Computed values

At the r2SCAN+U level, a statistically disordered mixed crystal of Ni2Ge0.5Fe0.5O4 (space group Fd-3m, cubic) shows an atomic volume of 10.0 Å3/atom.